RbLiTlSe2 (C2/m)
functional: r2SCAN+rVV10
interband ε2 (0.5 eV): 0.00
interband ε2 (0.75 eV): 0.00
interband ε2 (1 eV): 0.00
interband ε2 (1.25 eV): 0.00
interband ε2 (1.5 eV): 0.07
interband ε2 (2 eV): 0.95

Mo3IrB3 (Cmcm)
functional: DFT (r2SCAN)
interband ε2 (0.5 eV): 91
interband ε2 (0.75 eV): 72
interband ε2 (1 eV): 59
interband ε2 (1.25 eV): 47
interband ε2 (1.5 eV): 41
interband ε2 (2 eV): 29

Ni2BiTe (P-6m2)
functional: DFT (r2SCAN)
interband ε2 (0.5 eV): 107
interband ε2 (0.75 eV): 90
interband ε2 (1 eV): 43
interband ε2 (1.25 eV): 26
interband ε2 (1.5 eV): 23
interband ε2 (2 eV): 14

CaPtAl9 (P63/mmc)
functional: DFT (r2SCAN)
interband ε2 (0.5 eV): 61
interband ε2 (0.75 eV): 65
interband ε2 (1 eV): 57
interband ε2 (1.25 eV): 54
interband ε2 (1.5 eV): 42
interband ε2 (2 eV): 35

Ca2Rh3AlSi4 (P-4m2)
functional: DFT (r2SCAN)
interband ε2 (3 eV): 8.0
interband ε2 (5 eV): 6.2

Li2SrCu2As2 (R-3m)
functional: DFT (r2SCAN)
interband ε2 (0.5 eV): 1.2
interband ε2 (0.75 eV): 0.07
interband ε2 (1 eV): 0.15
interband ε2 (1.25 eV): 0.45
interband ε2 (1.5 eV): 3.1
interband ε2 (2 eV): 11

BaAuSn3 (I4mm)
functional: DFT (r2SCAN)
interband ε2 (0.5 eV): 41
interband ε2 (0.75 eV): 35
interband ε2 (1 eV): 32
interband ε2 (1.25 eV): 27
interband ε2 (1.5 eV): 28
interband ε2 (2 eV): 23

CaYCu10 (Pmmm)
functional: DFT (r2SCAN)
interband ε2 (0.5 eV): 75
interband ε2 (0.75 eV): 49
interband ε2 (1 eV): 29
interband ε2 (1.25 eV): 18
interband ε2 (1.5 eV): 11
interband ε2 (2 eV): 9.1

Ti3NiSi3 (C2/m)
functional: DFT (r2SCAN)
interband ε2 (0.5 eV): 61
interband ε2 (0.75 eV): 40
interband ε2 (1 eV): 34
interband ε2 (1.25 eV): 27
interband ε2 (1.5 eV): 24
interband ε2 (2 eV): 19

SrAuZn2Al (Imm2)
functional: DFT (r2SCAN)
interband ε2 (0.5 eV): 54
interband ε2 (0.75 eV): 23
interband ε2 (1 eV): 22
interband ε2 (1.25 eV): 33
interband ε2 (1.5 eV): 28
interband ε2 (2 eV): 15

Ba2Au6GaGe (Immm)
functional: DFT (r2SCAN)
interband ε2 (3 eV): 9.6
interband ε2 (5 eV): 4.9

La4RhSn (C2/c)
functional: DFT (r2SCAN)
interband ε2 (3 eV): 14
interband ε2 (5 eV): 6.9